r²SCAN+rVV10 gives cubic MgTe2 (100) on hexagonal CdS (11-20) a work of separation of 0.94 J/m^2, a shortest nearest-neighbor distance across the interface of 2.57 Å and an interface dipole potential step ΔV of -0.12 eV. r²SCAN+rVV10 predicts that bcc Cr (110) on cubic RuAl (110) has a work of separation of 5.51 J/m^2, a shortest nearest-neighbor distance across the interface of 2.50 Å and a junction contact potential of -0.09 eV. r²SCAN+rVV10 gives P42/mnm GeO2(100) on C2/m Sc2Si2O7(110) a work of separation of 0.275 J/m^2, a shortest nearest-neighbor distance across the interface of 2.54 Å and an interface dipole potential step ΔV of -0.270 eV. r²SCAN+rVV10 predicts that a CuPd (110)/N-terminated tungsten carbide-structured TaN (0001) stack has a work of separation of 2.64 J/m^2, a work of adhesion (capped at twice the metal surface energy) of 2.64 J/m^2, a Young–Dupré contact angle of 69.3 ° and an equilibrium interface separation deq of 1.77 Å.